DFT results

AgPtPS2 in Cmc21 by HSE06+D3 => unit cell volume (20 atoms) 351.0 Å³
Pb2HfSe4 in I4/mmm by MACE-MPA-0 (machine-learned potential) => unit cell volume (14 atoms) 407.5 Å³
HfZr₃N₄ in P4/mmm by PBE => unit cell volume 96.11 Å³, number of atoms in the cell 8, volume per atom 12.01 Å³
Er3Ru2GaGe2 in Cmcm by r2SCAN => unit cell volume 630.4 Å³, number of formula units Z 4
Ca₂Ni₆P₅ in I4/mmm by r2SCAN => unit cell volume 350.7 Å³, number of formula units Z 2
Nb4RuP in I422 by r2SCAN => unit cell volume 196.7 Å³, number of atoms in the cell 12
V2In in I4/mmm by PBEsol => unit cell volume (Z = 2) 93.24 Å³
Ba4NiRe2O12 in R-3m by r2SCAN+U => unit cell volume (hexagonal axes, 57 atoms) 780.9 Å³, volume per atom 13.70 Å³
La₄Mn₃O₁₂ in R3̄ by PBE+U => unit cell volume (hexagonal axes) 686.3 Å³, number of formula units Z 3
platinum(II) sulfide in P4₂/mmc by BEEF-vdW => unit cell volume 77.36 Å³, number of atoms in the cell 4
Ti₂TcSi₆ in C222 by r2SCAN => unit cell volume (18 atoms) 242.3 Å³
Mg₆ZnAl₂ in P6̄2m by r2SCAN => unit cell volume 178.9 Å³, number of atoms in the cell 9, volume per atom 19.88 Å³
AuAg in P3̄m1 by PBEsol => unit cell volume (4 atoms) 67.28 Å³
SrAl in R-3m by PBEsol => unit cell volume (hexagonal axes, Z = 6) 428.8 Å³
Co₂₃OsPt₈ in Amm2 by r2SCAN => unit cell volume (64 atoms) 776.3 Å³
La₃Ni₄ in Immm by r2SCAN => unit cell volume (14 atoms) 297.2 Å³
hafnium titanate in I4₁/a by MACE-MPA-0 (machine-learned potential) => unit cell volume (24 atoms) 260.8 Å³, volume per atom 10.87 Å³
Ti₄C₂SbTe in P6̄m2 by PBEsol => unit cell volume 116.9 Å³, number of formula units Z 1, volume per atom 14.61 Å³
CaCuP in P6₃/mmc by PBEsol => unit cell volume (6 atoms) 106.9 Å³, volume per atom 17.81 Å³
Pb₂SnSSe₂ in Imm2 by HSE12 => unit cell volume (Z = 2) 334.3 Å³
Y4Ti4SiGe3 in I4mm by r2SCAN => unit cell volume (24 atoms) 501.4 Å³, volume per atom 20.89 Å³
Ni₃In₂Sn in P6/mmm by r2SCAN => unit cell volume 101.8 Å³, number of formula units Z 1
Be6ZnS2Se5 in R3m by PET-OMAD-S (machine-learned potential) => unit cell volume (hexagonal axes, Z = 3) 707.3 Å³
C₁₈H₁₀Te₂ in P2₁/c by r2SCAN+D3(BJ) => unit cell volume 687.6 Å³, number of atoms in the cell 60
Zr₂WTi₃ in R3̄m by vdW-DF2 => unit cell volume (hexagonal axes) 359.2 Å³, number of formula units Z 3
Sr₅Pb₃O₈ in Imm2 by r2SCAN+rVV10 => unit cell volume 555.1 Å³, number of formula units Z 2
Ir2PtNi in I-4m2 by LDA => unit cell volume 106.2 Å³, number of formula units Z 2
CoPtPdNi in Pmmm by PET-OMat-S (machine-learned potential) => unit cell volume 53.20 Å³, number of formula units Z 1
Re₂SeS₃ in P1̄ by r2SCAN => unit cell volume 242.3 Å³, number of formula units Z 2
Ag₂CuSn in Imm2 by r2SCAN => unit cell volume 138.6 Å³, number of atoms in the cell 8
TaIr₂ in P2/m by LDA => unit cell volume (6 atoms) 89.38 Å³, volume per atom 14.90 Å³
Fe3CoB4 in Pm by PET-OMat-S (machine-learned potential) => unit cell volume (8 atoms) 63.28 Å³